* K2LiAlH6 (#166): DFT-r2SCAN K root mean square displacement (1D RMSD) at 298 K 0.124 angstrom, Li root mean square displacement (1D RMSD) at 298 K 0.135 angstrom, Al root mean square displacement (1D RMSD) at 298 K 0.096 angstrom, H root mean square displacement (1D RMSD) at 298 K 0.164 angstrom
* LaMgSi (C2/m): DFT-r2SCAN Mg NQCC (absolute value) 2.09 MHz, frequency of the uppermost Mg NQR line 0.588 MHz, silicon electric field gradient (Vzz) 4.65 ×10²¹ V/m², electric field gradient asymmetry η at the silicon nucleus 0.09
* NbTeSe (#164): rVV10 elastic stiffness coefficient c33 45.06 GPa, elastic stiffness coefficient c44 13.29 GPa, ν (Hill average) 0.263
* BaAuSb (#194), holes: r2SCAN+SOC (remark: The undoped crystal's own electrons and holes change the coefficient by 10 μV/K or more up to 10²⁰ per cm³ at 300 K, up to 10²⁰ at 600 K and up to 10²⁰ at 900 K, and the second set's often at heavier doping and lower temperature too. Those values, of which some even have their sign reversed, hang on the overlap, and on giving electrons and holes the same relaxation time. r2SCAN can close a real gap) 900 K Seebeck coefficient when doped to 1e+18 carriers per cubic centimeter -20 uV/K, 900 K Seebeck coefficient when doped to 1e+19 carriers per cubic centimeter -16 uV/K, 900 K Seebeck coefficient when doped to 1e+20 carriers per cubic centimeter 17 uV/K, 900 K Seebeck coefficient when doped to 1e+21 carriers per cubic centimeter 56 uV/K
* AlVO4 (#63), mobile electrons: r2SCAN+SOC 300 K Seebeck coefficient when doped to 1e+18 carriers per cubic centimeter -813 uV/K, 300 K Seebeck coefficient when doped to 1e+19 carriers per cubic centimeter -615 uV/K, 300 K Seebeck coefficient when doped to 1e+20 carriers per cubic centimeter -418 uV/K, 300 K Seebeck coefficient when doped to 1e+21 carriers per cubic centimeter -230 uV/K
* Zr2Se (#12): DFT-r2SCAN average Bader charge of Zr 0.67 e, average Bader charge of Se -1.33 e
* Sb2S2Te (#8): HSE06+D3(BJ) theoretical E_gap 0.87 eV
* Cu3Ag (#59): DFT-r2SCAN (remark: metallic, and in good metals electrons carry most of the heat) Pugh's ductility index (B/G) 3.74, compressional wave velocity 4.46 km/s, speed of sound (transverse waves) 1.98 km/s, average acoustic velocity 2.24 km/s, T_Debye 283 K, minimum phonon thermal conductivity 0.85 W/mK